Calculated properties

Bi2(SO4)3 (C2/c, #15), (1 0 0) surface, terminated by O over O, from the bulk band edges; HSE06; E_vac − E_CBM 3.02 eV
CuPt-ordered InGaP2 (R3m), (01-18) surface, ending in InGaP over P, from the bulk band edges; HSE06; E_vac − E_CBM 3.91 eV
orthorhombic perovskite CsCaI3, (0 1 0) surface, terminated by I over Ca, from the bulk band edges; r²SCAN+rVV10; E_vac − E_CBM 2.02 eV
SrGeS3 (C2/m, #12), (1 1 -1) surface, terminated by S over S and GeS, from the bulk band edges; r²SCAN+rVV10; E_vac − E_CBM 3.82 eV